Calculated properties

crystal, space group, method, remark, imaginary refractive index (589 nm)
orthorhombic Hg3MgSe2Te2, "Cmm2, No. 35", mBJ, doubtful, 0.552